First-principles data

[r2SCAN+rVV10] YMnTe3 (P21/m): 50 K vibrational entropy = 35.0 J/(mol K), 100 K vibrational entropy = 92.5 J/(mol K), 200 K vibrational entropy = 169.0 J/(mol K), 298 K vibrational entropy = 217.0 J/(mol K), 600 K vibrational entropy = 303.0 J/(mol K), 1000 K vibrational entropy = 366.5 J/(mol K)
[r2SCAN+U] Mg14CoMnO16 (P4/mmm): 50 K vibrational entropy = 6 J/(mol K), 100 K vibrational entropy = 51 J/(mol K), 200 K vibrational entropy = 253 J/(mol K), 298 K vibrational entropy = 464 J/(mol K), 600 K vibrational entropy = 941 J/(mol K), 1000 K vibrational entropy = 1328 J/(mol K)
[r2SCAN] CsCl-type CsAu (Pm-3m): 50 K vibrational entropy = 45.0 J/(mol K), 100 K vibrational entropy = 77.0 J/(mol K), 200 K vibrational entropy = 110.8 J/(mol K), 298 K vibrational entropy = 130.6 J/(mol K), 600 K vibrational entropy = 165.4 J/(mol K), 1000 K vibrational entropy = 191.0 J/(mol K)
[r2SCAN+U] Mn3Cr4CmO12 (Im-3): 50 K vibrational entropy = 0.11 k_B per atom, 100 K vibrational entropy = 0.45 k_B per atom, 200 K vibrational entropy = 1.27 k_B per atom, 298 K vibrational entropy = 2.04 k_B per atom, 600 K vibrational entropy = 3.81 k_B per atom, 1000 K vibrational entropy = 5.27 k_B per atom